First-principles data

* La4Ir2I3 (P-3m1): r²SCAN+rVV10 energy above the ground-state hull 39 meV per atom, E_coh 5.33 eV/atom, density of states at the Fermi level 0.59 per eV per atom, band value of the electronic specific heat coefficient 12.60 mJ/(mol K²), density 7.36 g/cm³, E_form (SOC) -1.250 eV/atom
* CuGaAl (P4/nmm): r2SCAN meta-GGA energy above the ground-state hull 12 meV per atom, E_coh 3.60 eV/atom, density of states at the Fermi level 0.28 per eV per atom, band value of the electronic specific heat coefficient 1.98 mJ/(mol K²), density 5.65 g/cm³
* copper monosulfide (CuS) (F4̄3m, no. 216): r2SCAN meta-GGA energy above the ground-state hull 15 meV per atom, E_coh 3.70 eV/atom, density of states at the Fermi level 0.82 per eV per atom, band value of the electronic specific heat coefficient 3.88 mJ/(mol K²), density 4.61 g/cm³ [measured: CuS (P63/mmc): cohesive energy = 670.2 kJ/mol (298.15 K, atomisation enthalpy at 298 K), density = 4.6 g/cm³ (288 to 298 K)]
* Ti₂Ir₅Pt (Pbam, no. 55): r2SCAN meta-GGA energy above the ground-state hull 0.0 meV per atom, E_coh 7.15 eV/atom, density of states at the Fermi level 0.48 per eV per atom, band value of the electronic specific heat coefficient 9.12 mJ/(mol K²), density 18.08 g/cm³, E_form (SOC) -0.811 eV/atom
* Ti7Nb3 (Immm): r2SCAN meta-GGA energy above the ground-state hull 67 meV per atom, E_coh 5.14 eV/atom, density of states at the Fermi level 1.21 per eV per atom, band value of the electronic specific heat coefficient 28.6 mJ/(mol K²), density 5.85 g/cm³
* YbZnGaAl2 (I4mm): r2SCAN meta-GGA energy above the ground-state hull 0.0 meV per atom, E_coh 3.15 eV/atom, density of states at the Fermi level 0.35 per eV per atom, band value of the electronic specific heat coefficient 4.15 mJ/(mol K²), density 6.47 g/cm³, E_form (SOC) -0.448 eV/atom
* Sc₁₂Co₆Ag (Im3̄, no. 204): r2SCAN meta-GGA energy above the ground-state hull 72 meV per atom, E_coh 4.34 eV/atom, density of states at the Fermi level 0.72 per eV per atom, band value of the electronic specific heat coefficient 32.3 mJ/(mol K²), density 4.63 g/cm³
* LiY2AlO (P4/mmm): r2SCAN meta-GGA energy above the ground-state hull 0.0 meV per atom, E_coh 4.75 eV/atom, density of states at the Fermi level 0.16 per eV per atom, band value of the electronic specific heat coefficient 1.85 mJ/(mol K²), density 4.07 g/cm³
* TiMoIr₆ (P4/mmm, no. 123): r2SCAN meta-GGA energy above the ground-state hull 0.0 meV per atom, E_coh 7.22 eV/atom, density of states at the Fermi level 0.32 per eV per atom, band value of the electronic specific heat coefficient 6.00 mJ/(mol K²), density 18.77 g/cm³, E_form (SOC) -0.580 eV/atom
* ScZn₄Al (C2/m, no. 12): r2SCAN meta-GGA energy above the ground-state hull 45 meV per atom, E_coh 2.51 eV/atom, density of states at the Fermi level 0.29 per eV per atom, band value of the electronic specific heat coefficient 4.08 mJ/(mol K²), density 5.83 g/cm³
* TiMn₂Pt₃ (Cmmm, no. 65): r2SCAN meta-GGA energy above the ground-state hull 20 meV per atom, E_coh 5.52 eV/atom, density of states at the Fermi level 0.47 per eV per atom, band value of the electronic specific heat coefficient 6.60 mJ/(mol K²), density 13.75 g/cm³, E_form (SOC) -0.804 eV/atom
* Na₄Yb₂SiP₄ (Cc, no. 9): r2SCAN meta-GGA energy above the ground-state hull 15 meV per atom, E_coh 3.25 eV/atom, density of states at the Fermi level 0.31 per eV per atom, band value of the electronic specific heat coefficient 8.0 mJ/(mol K²), density 4.01 g/cm³, E_form (SOC) -0.833 eV/atom
* Sc₂FeIn₈ (P4/mmm, no. 123): r2SCAN meta-GGA energy above the ground-state hull 33 meV per atom, E_coh 3.16 eV/atom, density of states at the Fermi level 0.41 per eV per atom, band value of the electronic specific heat coefficient 10.6 mJ/(mol K²), density 7.29 g/cm³
* LaPd₃Ga₄ (P4/mmm, no. 123): r2SCAN meta-GGA energy above the ground-state hull 101 meV per atom, E_coh 4.13 eV/atom, density of states at the Fermi level 0.48 per eV per atom, band value of the electronic specific heat coefficient 8.96 mJ/(mol K²), density 8.10 g/cm³
* Ta₆MoIr (I4/mmm, no. 139): r2SCAN meta-GGA energy above the ground-state hull 17 meV per atom, E_coh 7.88 eV/atom, density of states at the Fermi level 0.48 per eV per atom, band value of the electronic specific heat coefficient 9.04 mJ/(mol K²), density 16.69 g/cm³, E_form (SOC) -0.330 eV/atom
* AgAl3 (Pmmn): r2SCAN meta-GGA energy above the ground-state hull 6 meV per atom, E_coh 3.43 eV/atom, density of states at the Fermi level 0.28 per eV per atom, band value of the electronic specific heat coefficient 2.60 mJ/(mol K²), density 4.85 g/cm³
* AgCuMnCl6 (P-31c): r²SCAN+U energy above the ground-state hull 34 meV per atom, density of states at the Fermi level 0.44 per eV per atom, band value of the electronic specific heat coefficient 9.45 mJ/(mol K²), density 3.73 g/cm³
* SrPd₄Si₂ (P4₂/mnm, no. 136): r2SCAN meta-GGA energy above the ground-state hull 45 meV per atom, E_coh 4.64 eV/atom, density of states at the Fermi level 0.52 per eV per atom, band value of the electronic specific heat coefficient 8.54 mJ/(mol K²), density 7.96 g/cm³
* CaNi2Al9 (P6/mmm): r2SCAN meta-GGA energy above the ground-state hull 9 meV per atom, E_coh 4.01 eV/atom, density of states at the Fermi level 0.32 per eV per atom, band value of the electronic specific heat coefficient 9.1 mJ/(mol K²), density 3.23 g/cm³
* CeGdPd₂P₂ (P3̄m1, no. 164): r2SCAN meta-GGA energy above the ground-state hull 1 meV per atom, E_coh 5.19 eV/atom, density of states at the Fermi level 0.22 per eV per atom, band value of the electronic specific heat coefficient 3.12 mJ/(mol K²), density 7.99 g/cm³
* Ta₅Mo₄Cr (P4/mmm, no. 123): r2SCAN meta-GGA energy above the ground-state hull 41 meV per atom, E_coh 6.71 eV/atom, density of states at the Fermi level 0.69 per eV per atom, band value of the electronic specific heat coefficient 16.3 mJ/(mol K²), density 13.64 g/cm³, E_form (SOC) -0.135 eV/atom
* ZnMn₄S₈ (R3̄m, no. 166): r2SCAN meta-GGA energy above the ground-state hull 68 meV per atom, E_coh 3.72 eV/atom, density of states at the Fermi level 0.14 per eV per atom, band value of the electronic specific heat coefficient 4.2 mJ/(mol K²), density 3.67 g/cm³
* CaAgO₂ (Cmmm, no. 65): r2SCAN meta-GGA energy above the ground-state hull 20 meV per atom, E_coh 4.37 eV/atom, density of states at the Fermi level 0.20 per eV per atom, band value of the electronic specific heat coefficient 1.84 mJ/(mol K²), density 5.66 g/cm³
* AlB2-type niobium diboride (NbB2) (P6/mmm, no. 191): r2SCAN meta-GGA energy above the ground-state hull 0.0 meV per atom, E_coh 7.03 eV/atom, density of states at the Fermi level 0.33 per eV per atom, band value of the electronic specific heat coefficient 2.34 mJ/(mol K²), density 6.87 g/cm³ [measured: cohesive energy = 7.05 eV per atom (hexagonal, atomization energy from thermochemical data at 298 K), Sommerfeld coefficient = 2.331 mJ/(mol K²), density = 6.97 g/cm³ (hexagonal)]